First-principles data

MgMnCu4Al2 (P4/mmm, No. 123) was studied in r2SCAN meta-GGA, where its Mn magnetic moment equals 3.76 Bohr magnetons.

Within r2SCAN meta-GGA, Zr5VSb2 (I4/mcm, No. 140) is found to have a shear modulus G of 52.3 GPa, a Young's modulus of 135 GPa, a ν of 0.29, a mass per unit volume of 7.16 g cm⁻³, a bulk modulus −V(∂P/∂V) of 104 GPa and a universal elastic anisotropy index of 0.98.

Within r2SCAN+rVV10, C7H16N2O4S (P-1, No. 2) is found to have a m*_DOS (electrons) of 1.9 m0, a 300 K effective density of conduction-band states NC of 6.5e+19 cm^-3, a splitting between the lowest and second-lowest conduction bands of 0.27 eV, a hole effective mass mp* of 4.1 m0, a hole DOS mass mdh of 9.3 m0 and a valence band effective density of states Nv at room temperature of 7.1e+20 cm^-3.

RbLaSnSe3 (P21/m, No. 11) was studied in r2SCAN+rVV10, where its average atomic basin volume of rubidium from Bader analysis equals 29.6 Å³, its average atomic basin volume of lanthanum from Bader analysis equals 22.3 Å³, its average atomic basin volume of tin from Bader analysis equals 26.0 Å³ and its average atomic basin volume of selenium from Bader analysis equals 41.0 Å³.